Crystal; Functional; Remark; p-SBH [eV]
largely disordered W₃La/a-HfO₂, interfacial oxygen 2 nm⁻²; r2SCAN with HSE06 band edges; "a learned potential made the glass; doubtful"; 4.425
Rh (111)/1L-BiOBr; r2SCAN+rVV10 with HSE06 band edges; this method failed a lab check: a barrier's change between two contacts, against spectra; 3.436